When tetragonal Ba4SSe3 (P4/mmm) is calculated with PBEsol, the elastic Debye temperature is 221.9 K.